compound, symmetry, functional, result
hexagonal AlNiZr, "P63/mmc, hexagonal", PET-OMat-S (machine-learned potential), unit cell volume 95.45 Å³; number of atoms in the cell 6; volume per atom 15.91 Å³
Ba3SrTaNbO9, P3m1, GGA-PBEsol, unit cell volume (Z = 1) 232.2 Å³
Bi2Te3, R-3m, PBE+D3(BJ), "unit cell volume (hexagonal axes, Z = 3) 504.4 Å³; volume per atom 33.63 Å³"
tetragonal Pt5Ni3Si8Ge8, "I4/mmm, tetragonal", r²SCAN, unit cell volume 768.9 Å³; number of atoms in the cell 48
trigonal Au3CsTe2, "P-3m1, trigonal", r²SCAN+rVV10, unit cell volume 199.6 Å³; number of atoms in the cell 6
orthorhombic SnAgTeSe4, "Imma, orthorhombic", r²SCAN+rVV10, unit cell volume 751.2 Å³; number of atoms in the cell 28; volume per atom 26.83 Å³
rhombohedral LuFrS2, "R-3m, rhombohedral", r²SCAN+SOC, "unit cell volume (hexagonal axes, Z = 3) 342.5 Å³"
orthorhombic TaWGeSi3, "Amm2, orthorhombic", r²SCAN, unit cell volume (Z = 2) 172.0 Å³
KClO4·H2O, P1, r²SCAN+rVV10, unit cell volume (9 atoms) 110.4 Å³
tetragonal Ni5TiP, "P4/mmm, tetragonal", PET-OMat-S (machine-learned potential), unit cell volume 82.48 Å³; number of formula units Z 1; volume per atom 11.78 Å³
monoclinic Ga2InCd3P3Se3, "Cm, monoclinic", HSE, unit cell volume (24 atoms) 602.4 Å³
triclinic CsC2N3, "P1, triclinic", r²SCAN+rVV10, unit cell volume 284.2 Å³; number of atoms in the cell 18
triclinic Zn2SrK2Se3S, "P-1, triclinic", SevenNet-0 (machine-learned potential), unit cell volume 513.2 Å³; number of atoms in the cell 18
LiGaSSe, P3m1, GGA-PBE, unit cell volume (4 atoms) 73.05 Å³
triclinic ZrCa3NaSe5, "P-1, triclinic", r²SCAN+rVV10, unit cell volume 489.8 Å³; number of formula units Z 2
CdZnSn2Sb4, I-4, r²SCAN+rVV10, unit cell volume 523.0 Å³; number of atoms in the cell 16
orthorhombic Sn2Rh2CaSr, "Imma, orthorhombic", SevenNet-l3i5 (machine-learned potential), unit cell volume 634.9 Å³; number of formula units Z 4
cubic AlRhLi2, "F-43m, cubic", PET-OMAD-S (machine-learned potential), unit cell volume (Z = 4) 208.8 Å³
cubic SrF2, Fm-3m, r²SCAN+rVV10, unit cell volume 192.4 Å³; number of formula units Z 4; volume per atom 16.03 Å³
rhombohedral BeCs4Sb2, "R-3m, rhombohedral", r²SCAN+rVV10, unit cell volume (hexagonal axes) 1032 Å³; number of atoms in the cell 21
tetragonal Pd4Zr6TiHf, "I4mm, tetragonal", HSE, unit cell volume 466.1 Å³; number of formula units Z 2
tetragonal TlSe, I4/mcm, r²SCANh, unit cell volume 467.5 Å³; number of formula units Z 8
hexagonal Hg3Sr, "P63/mmc, hexagonal", r²SCAN, unit cell volume (Z = 2) 218.2 Å³
orthorhombic AlGa4Sb5, "Imm2, orthorhombic", GGA-PBEsol, unit cell volume 573.2 Å³; number of formula units Z 2; volume per atom 28.66 Å³